Calculated properties

With HSE, we obtain for Fe2Pd3Cu (space group P4/mmm) (remark: without LO-TO splitting) a highest Γ-point phonon frequency of 234 cm⁻¹.

With r²SCAN, we obtain for La3YIr8 (space group R3m) a N_5d(E_F) of La in states/(eV·La atom) of 0.22, a N_4f(E_F) of La in states/(eV·La atom) of 0.025, a N_4d(E_F) of Y in states/(eV·Y atom) of 0.15 and a N_5d(E_F) of Ir in states/(eV·Ir atom) of 0.36.

With r²SCAN, we obtain for kalsilite (KAlSiO4) (space group P63) a most intense Raman peak of 345 cm⁻¹, an integrated intensity of the strongest Raman line as a percentage of the total of 59, a scattering efficiency of the strongest Raman-active phonon of 29 ×10⁻⁹ per cm per sr, a total Raman scattering efficiency of 49 ×10⁻⁹ per cm per sr and an isotropic average of the electronic dielectric tensor of 2.36.

Calculations on a (010)-oriented surface of BaSi6ON8 (space group Imm2) (terminated by 2 N over N, from the bulk band edges) with r²SCAN yield an E_vac − E_VBM of 6.2 eV.